crystal & space group & theory & remark & result \\
\hline
Ge1 Ru2 Si1 Y1 & I4mm & MS2 & - & unit cell volume (10 atoms) 169.2 Å³; volume per atom 16.92 Å³ \\
TiSiO4 & P2 & SevenNet-0+D3(BJ) (machine-learned potential) & - & unit cell volume (Z = 3) 284.1 Å³ \\
Cl3 Hg1 Tl1 & Pnma & r²SCAN+D4 & - & unit cell volume 560.8 Å³; number of formula units Z 4 \\
Ga2 Na1 Zn2 & I4/mmm & PET-OMat-S (machine-learned potential) & - & unit cell volume (Z = 2) 195.3 Å³ \\
Br1 Rb3 S1 & R3c & DFT-r2SCAN & - & unit cell volume (hexagonal axes, 30 atoms) 1382 Å³ \\
Pb3C2Ge & C2221 & PET-OMat-S (machine-learned potential) & - & unit cell volume (Z = 4) 561.3 Å³ \\
bcc lanthanum & - & PET-OMAD-S (machine-learned potential) & - & unit cell volume (2 atoms) 67.05 Å³ \\
InGa7As8 & R3m & DFT-PBEsol & - & unit cell volume (hexagonal axes) 1120 Å³; number of formula units Z 3 \\
Al4 Cu1 Mo2 Ni1 & Amm2 & EAM (force field) & doubtful: it relaxed to a cell whose proportions differ from the given one's by over 8% & unit cell volume 247.5 Å³; number of atoms in the cell 16 \\
Ga1 H6 Pb1 Tl1 & P3m1 & r²SCANh & - & unit cell volume 126.4 Å³; number of formula units Z 1 \\
Ag2 Bi1 Cu1 & P3m1 & RPBE & - & unit cell volume 85.98 Å³; number of atoms in the cell 4 \\
Bi1 Ge2 Sb3 Te8 & Pm & rev-vdW-DF2 & - & unit cell volume (Z = 1) 441.0 Å³ \\
LaTiAu2Ga & I-4m2 & DFT-r2SCAN & - & unit cell volume 213.3 Å³; number of formula units Z 2 \\
Cr1 Nb9 O6 & P4mm & DFT-r2SCAN & - & unit cell volume 221.6 Å³; number of atoms in the cell 16; volume per atom 13.85 Å³ \\
S1 Sc2 Te2 & C2/c & r²SCAN+rVV10 & - & unit cell volume 1068 Å³; number of atoms in the cell 40 \\
NaLaScSbO6 & Pc & DFT-HSE06 & - & unit cell volume (20 atoms) 250.8 Å³; volume per atom 12.54 Å³ \\
O11 Pb2 Se2 V2 & P$\bar{1}$ & DFT-r2SCAN & - & unit cell volume (34 atoms) 480.1 Å³ \\
Ba1 O4 Sn1 Sr1 & Cmc2$_{1}$ & SevenNet-0 (machine-learned potential) & - & unit cell volume 456.5 Å³; number of formula units Z 4 \\
B6 V5 & Cmmm & DFT-r2SCAN & - & unit cell volume 189.9 Å³; number of atoms in the cell 22; volume per atom 8.630 Å³ \\
BaNiP2 & Cmcm & DFT-r2SCAN & - & unit cell volume (Z = 4) 501.8 Å³; volume per atom 31.36 Å³ \\
Al3 La1 Pd4 & R$\bar{3}$m & optB88-vdW & - & unit cell volume (hexagonal axes, Z = 3) 436.6 Å³; volume per atom 18.19 Å³ \\
La1 Ni1 Sn1 & Pnma & DFT-r2SCAN & - & unit cell volume (Z = 4) 269.2 Å³ \\
Cr3 Ge1 & Pm$\bar{3}$m & DFT-r2SCAN & - & unit cell volume 48.15 Å³; number of formula units Z 1 \\
MgPbCdSnTe4 & P2/m & SG4 & - & unit cell volume 233.0 Å³; number of formula units Z 1; volume per atom 29.12 Å³ \\